DFT results

| formula | space group | theory | result |
|---|---|---|---|
| VMn₂Si₆ | C222 | r2SCAN | cell volume V 211.7 Å³; number of atoms in the cell 18 |
| Mg₂AsN₃ | Cmc2₁ | rev-vdW-DF2 | unit-cell volume (24 atoms) 292.1 Å³ |
| rock-salt LaN | Fm-3m | PBE | volume of the conventional unit cell 149.5 Å³; number of formula units Z 4 |
| ZrWO₄ | I4₁/amd | r2SCAN+U | unit cell volume (Z = 4) 253.9 Å³ |